Calculated properties

crystal & symmetry & theory & result \\
\hline
Ba2CaScTi2O9 & P-3m1 & HSEsol & conventional cell volume (Z = 1) 187.4 Å³; volume per atom 12.50 Å³ \\
monoclinic NiPd2AuSi4 & #6 & DFT (PBEsol) & conventional cell volume (16 atoms) 231.2 Å³ \\
hexagonal BP & #187 & WC & conventional cell volume (2 atoms) 20.55 Å³ \\
orthorhombic CoNbY & #62 & r2SCAN meta-GGA & conventional cell volume (12 atoms) 229.3 Å³; volume per atom 19.11 Å³ \\